Calculated properties

When LaZr2Zn9 (R-3m) is calculated with r2SCAN meta-GGA (remark: metallic, and in good metals electrons carry most of the heat), the ratio of bulk to shear moduli (K/G) is 1.74, the longitudinal sound velocity is 4.82 km s⁻¹, the vt is 2.75 km s⁻¹, the vm is 3.06 km s⁻¹, the Debye temperature is 353 K and the lower limit of lattice thermal conductivity is 0.87 W/mK.
We ran r2SCAN meta-GGA on CaIn₂P₂ (P6₃/mmc, No. 194) and found that its ratio of bulk to shear moduli (K/G) is 1.51, its longitudinal sound velocity is 5.05 km s⁻¹, its vt is 2.99 km s⁻¹, its vm is 3.31 km s⁻¹, its Debye temperature is 338 K and its lower limit of lattice thermal conductivity is 0.72 W/mK.
When VW₂MnB₄ (Pmm2, No. 25) is calculated with r2SCAN meta-GGA (remark: metallic, and in good metals electrons carry most of the heat), the ratio of bulk to shear moduli (K/G) is 1.40, the longitudinal sound velocity is 7.26 km s⁻¹, the vt is 4.39 km s⁻¹, the vm is 4.85 km s⁻¹, the Debye temperature is 679 K and the lower limit of lattice thermal conductivity is 2.0 W/mK.
When MgIr7 (Fm-3m) is calculated with r2SCAN meta-GGA (remark: metallic, and in good metals electrons carry most of the heat), the ratio of bulk to shear moduli (K/G) is 1.73, the longitudinal sound velocity is 5.35 km s⁻¹, the vt is 3.05 km s⁻¹, the vm is 3.39 km s⁻¹, the Debye temperature is 417 K and the lower limit of lattice thermal conductivity is 1.1 W/mK.
When LaSc₂MgPd₄ (R3̄m, No. 166) is calculated with r2SCAN meta-GGA (remark: metallic, and in good metals electrons carry most of the heat), the ratio of bulk to shear moduli (K/G) is 3.02, the longitudinal sound velocity is 4.03 km s⁻¹, the vt is 1.93 km s⁻¹, the vm is 2.17 km s⁻¹, the Debye temperature is 239 K and the lower limit of lattice thermal conductivity is 0.60 W/mK.
When Zr₂Pd₂P₃ (C2/m, No. 12) is calculated with r2SCAN meta-GGA (remark: metallic, and in good metals electrons carry most of the heat), the ratio of bulk to shear moduli (K/G) is 2.14, the longitudinal sound velocity is 5.85 km s⁻¹, the vt is 3.14 km s⁻¹, the vm is 3.51 km s⁻¹, the Debye temperature is 408 K and the lower limit of lattice thermal conductivity is 1.0 W/mK.
When Ca₂Cu₃AgP₄ (P4̄m2, No. 115) is calculated with r2SCAN meta-GGA (remark: metallic, and in good metals electrons carry most of the heat), the ratio of bulk to shear moduli (K/G) is 2.86, the longitudinal sound velocity is 5.28 km s⁻¹, the vt is 2.58 km s⁻¹, the vm is 2.90 km s⁻¹, the Debye temperature is 338 K and the lower limit of lattice thermal conductivity is 0.89 W/mK.
When ScHf₂In₃ (P4/mmm, No. 123) is calculated with r2SCAN meta-GGA (remark: metallic, and in good metals electrons carry most of the heat), the ratio of bulk to shear moduli (K/G) is 1.68, the longitudinal sound velocity is 4.20 km s⁻¹, the vt is 2.42 km s⁻¹, the vm is 2.69 km s⁻¹, the Debye temperature is 288 K and the lower limit of lattice thermal conductivity is 0.65 W/mK.
When TiCrSi₄ (P2, No. 3) is calculated with r2SCAN meta-GGA (remark: metallic, and in good metals electrons carry most of the heat), the ratio of bulk to shear moduli (K/G) is 1.12, the longitudinal sound velocity is 8.76 km s⁻¹, the vt is 5.60 km s⁻¹, the vm is 6.15 km s⁻¹, the Debye temperature is 782 K and the lower limit of lattice thermal conductivity is 2.0 W/mK.
When V₂CoRh (P4/mmm, No. 123) is calculated with r2SCAN meta-GGA (remark: metallic, and in good metals electrons carry most of the heat), the ratio of bulk to shear moduli (K/G) is 2.74, the longitudinal sound velocity is 6.16 km s⁻¹, the vt is 3.05 km s⁻¹, the vm is 3.43 km s⁻¹, the Debye temperature is 439 K and the lower limit of lattice thermal conductivity is 1.3 W/mK.
When Ba5Ag6 (Cmmm) is calculated with r2SCAN meta-GGA (remark: metallic, and in good metals electrons carry most of the heat), the ratio of bulk to shear moduli (K/G) is 2.07, the longitudinal sound velocity is 2.62 km s⁻¹, the vt is 1.42 km s⁻¹, the vm is 1.59 km s⁻¹, the Debye temperature is 145 K and the lower limit of lattice thermal conductivity is 0.28 W/mK.
We ran r2SCAN meta-GGA on BaIrSnGe₂ (I4mm, No. 107) (remark: metallic, and in good metals electrons carry most of the heat) and found that its ratio of bulk to shear moduli (K/G) is 1.99, its longitudinal sound velocity is 4.12 km s⁻¹, its vt is 2.26 km s⁻¹, its vm is 2.52 km s⁻¹, its Debye temperature is 263 K and its lower limit of lattice thermal conductivity is 0.59 W/mK.
We ran r2SCAN meta-GGA on MnFeGe (Pnma, No. 62) (remark: metallic, and in good metals electrons carry most of the heat) and found that its ratio of bulk to shear moduli (K/G) is 2.17, its vt is 2.90 km s⁻¹, its vm is 3.24 km s⁻¹, its Debye temperature is 406 K and its lower limit of lattice thermal conductivity is 1.1 W/mK.
We ran r2SCAN meta-GGA on RuAl₁₂ (Im3̄, No. 204) (remark: metallic, and in good metals electrons carry most of the heat) and found that its ratio of bulk to shear moduli (K/G) is 1.47, its longitudinal sound velocity is 7.56 km s⁻¹, its vt is 4.52 km s⁻¹, its vm is 5.00 km s⁻¹, its Debye temperature is 591 K and its lower limit of lattice thermal conductivity is 1.5 W/mK.
We ran r2SCAN meta-GGA on Ca₂HfS₄ (Pbam, No. 55) and found that its ratio of bulk to shear moduli (K/G) is 1.90, its longitudinal sound velocity is 5.17 km s⁻¹, its vt is 2.88 km s⁻¹, its vm is 3.21 km s⁻¹, its Debye temperature is 337 K and its lower limit of lattice thermal conductivity is 0.76 W/mK.
We ran r2SCAN meta-GGA on Y₂Rh₁₂P₇ (P3̄, No. 147) (remark: metallic, and in good metals electrons carry most of the heat) and found that its ratio of bulk to shear moduli (K/G) is 2.62, its longitudinal sound velocity is 5.99 km s⁻¹, its vt is 3.01 km s⁻¹, its vm is 3.38 km s⁻¹, its Debye temperature is 413 K and its lower limit of lattice thermal conductivity is 1.1 W/mK.
We ran r2SCAN meta-GGA on K2U3Te4O18 (P-1) and found that its ratio of bulk to shear moduli (K/G) is 1.45, its longitudinal sound velocity is 3.66 km s⁻¹, its vt is 2.19 km s⁻¹, its vm is 2.43 km s⁻¹, its Debye temperature is 287 K and its lower limit of lattice thermal conductivity is 0.70 W/mK.
We ran r2SCAN meta-GGA on K₂SrVB₅O₁₂ (P2₁, No. 4) and found that its ratio of bulk to shear moduli (K/G) is 2.16, its longitudinal sound velocity is 5.42 km s⁻¹, its vt is 2.90 km s⁻¹, its vm is 3.24 km s⁻¹, its Debye temperature is 410 K and its lower limit of lattice thermal conductivity is 1.1 W/mK.
When VW8 (I4/mmm) is calculated with r2SCAN meta-GGA (remark: metallic, and in good metals electrons carry most of the heat), the ratio of bulk to shear moduli (K/G) is 2.05, the longitudinal sound velocity is 5.31 km s⁻¹, the vt is 2.88 km s⁻¹, the vm is 3.22 km s⁻¹, the Debye temperature is 383 K and the lower limit of lattice thermal conductivity is 0.99 W/mK.
We ran r2SCAN+U on K₂MnU₃O₁₁ (R3̄c, No. 167) and found that its ratio of bulk to shear moduli (K/G) is 2.29, its longitudinal sound velocity is 4.90 km s⁻¹, its vt is 2.57 km s⁻¹, its vm is 2.88 km s⁻¹, its Debye temperature is 350 K and its lower limit of lattice thermal conductivity is 0.93 W/mK.
We ran r2SCAN meta-GGA on TiCr₃Ge₂C₂ (P3m1, No. 156) (remark: metallic, and in good metals electrons carry most of the heat) and found that its ratio of bulk to shear moduli (K/G) is 1.12, its longitudinal sound velocity is 6.01 km s⁻¹, its vt is 3.84 km s⁻¹, its vm is 4.22 km s⁻¹, its Debye temperature is 544 K and its lower limit of lattice thermal conductivity is 1.4 W/mK.
When PdAg₂Zn₉ (P1̄, No. 2) is calculated with r2SCAN meta-GGA (remark: metallic, and in good metals electrons carry most of the heat), the ratio of bulk to shear moduli (K/G) is 2.66, the longitudinal sound velocity is 4.34 km s⁻¹, the vt is 2.17 km s⁻¹, the vm is 2.44 km s⁻¹, the Debye temperature is 297 K and the lower limit of lattice thermal conductivity is 0.81 W/mK.
We ran r2SCAN+U on GaVO₂ (C2/m, No. 12) (remark: metallic, and in good metals electrons carry most of the heat) and found that its ratio of bulk to shear moduli (K/G) is 1.75, its longitudinal sound velocity is 6.60 km s⁻¹, its vt is 3.76 km s⁻¹, its vm is 4.18 km s⁻¹, its Debye temperature is 552 K and its lower limit of lattice thermal conductivity is 1.5 W/mK.
When LaYGa₆ (P6̄m2, No. 187) is calculated with r2SCAN meta-GGA (remark: metallic, and in good metals electrons carry most of the heat), the ratio of bulk to shear moduli (K/G) is 1.65, the longitudinal sound velocity is 4.48 km s⁻¹, the vt is 2.60 km s⁻¹, the vm is 2.88 km s⁻¹, the Debye temperature is 314 K and the lower limit of lattice thermal conductivity is 0.72 W/mK.